Computed values

SevenNet-0+D3(BJ) (machine-learned potential) run on In4AlAsSb4 (Imm2) finished: volume of the unit cell = 650.2 Å³, number of atoms in the cell = 20, volume per atom = 32.51 Å³
r2SCAN+SOC run on VRu3 (P63/mmc) finished: cell volume V = 107.5 Å³, number of formula units Z = 2
r2SCAN+D3 run on ZrI2 (P-1) finished: unit cell volume (18 atoms) = 591.7 Å³
DFT (PBEsol) run on YZr2N3 (P-3m1) finished: unit cell volume (18 atoms) = 225.4 Å³, volume per atom = 12.52 Å³
AM05 run on ScV2N2Br (P-6m2) finished: volume of the unit cell = 76.05 Å³, number of atoms in the cell = 6
PET-OMat-S (machine-learned potential) run on ZnWN2 (P63mc) finished: unit cell volume = 86.62 Å³, number of atoms in the cell = 8, volume per atom = 10.83 Å³
AM05 run on HgMg4S5 (I-4m2) finished: unit cell volume = 466.1 Å³, number of atoms in the cell = 20
PET-OMat-S (machine-learned potential) run on TaRuCo2 (I4/mmm) finished: unit-cell volume = 104.2 Å³, number of formula units Z = 2, volume per atom = 13.02 Å³
MACE-MPA-0 (machine-learned potential) run on CaBaTi2O6 (Pmm2) (remark: doubtful: it relaxed to a cell whose proportions differ from the given one's by over 8%) finished: unit-cell volume = 131.6 Å³, number of formula units Z = 1
r2SCAN meta-GGA run on ThPtP (I41md) finished: unit cell volume = 246.2 Å³, number of atoms in the cell = 12
r2SCAN meta-GGA run on LaGaO3 (P4/mbm) finished: unit-cell volume = 117.5 Å³, number of formula units Z = 2, volume per atom = 11.75 Å³
WC run on LaBiAl2O6 (P4/mmm) finished: volume of the unit cell (10 atoms) = 107.3 Å³
HSE06+D3(BJ) run on Hf2TaVS4Se4 (C2/m) finished: unit-cell volume = 504.9 Å³, number of formula units Z = 2
DFT (PBEsol) run on LuScTa2O8 (P2) finished: cell volume = 142.7 Å³, number of atoms in the cell = 12
HSE06 hybrid DFT run on K2Sb2STeSe2 (P1) finished: unit cell volume = 281.1 Å³, number of atoms in the cell = 8
r2SCAN+rVV10 run on LaGa2P3 (P21/m) finished: unit cell volume (Z = 2) = 258.2 Å³, volume per atom = 21.52 Å³